Simulation summary

SrCaTe2 [R-3m] was studied in r²SCAN+rVV10 and r²SCAN, where its mean LO phonon frequency ω_LO equals 24 meV.
Within r2SCAN, Bi14 O24 W1 [P1, #1] is found to have a mean LO phonon frequency ω_LO of 43 meV.
Within r2SCAN, M'-TbTaO4 is found to have a mean LO phonon frequency ω_LO of 71 meV.
Within r2SCAN, half-Heusler ZrNiGe is found to have a mean LO phonon frequency ω_LO of 34 meV.
Within r²SCAN+rVV10 and r²SCAN, Ba1 F1 S2 Y1 [P4/mmm, #123] is found to have a mean LO phonon frequency ω_LO of 26 meV.
Within r2SCAN, Al3 C3 Tm1 [P6_3/mmc, #194] is found to have a mean LO phonon frequency ω_LO of 46 meV.
Within r²SCAN+rVV10 and r²SCAN, Ca2 P1 Sb1 Zn1 [P2_1/m, #11] is found to have a mean LO phonon frequency ω_LO of 28 meV.
B8 MgTe was studied in r²SCAN+rVV10 and r²SCAN, where its mean LO phonon frequency ω_LO equals 33 meV.
Within r²SCAN+rVV10 and r²SCAN, Bi2S3 [R-3m] is found to have a mean LO phonon frequency ω_LO of 29 meV.
Au1 Ga1 Se2 [P4_2/m, #84] was studied in r²SCAN+rVV10 and r²SCAN, where its mean LO phonon frequency ω_LO equals 27 meV.
Within r2SCAN, CaTi3O7 [Pnma] is found to have a mean LO phonon frequency ω_LO of 76 meV.
Within r²SCAN+rVV10 and r²SCAN, Bi3InSe6 [R3m] is found to have a mean LO phonon frequency ω_LO of 18 meV.
Ba1 Er2 S4 [Pnma, #62] was studied in r2SCAN, where its mean LO phonon frequency ω_LO equals 36 meV.
Within r²SCAN+rVV10 and r²SCAN, Bi1 S1 Sb1 Te2 [R3m, #160] is found to have a mean LO phonon frequency ω_LO of 21 meV.
H1 K2 S4 Sb1 Zn1 [P-1, #2] was studied in r2SCAN, where its mean LO phonon frequency ω_LO equals 27 meV.
Sb2 Se2 Te1 [R-3m, #166] was studied in r²SCAN+rVV10 and r²SCAN, where its mean LO phonon frequency ω_LO equals 18 meV.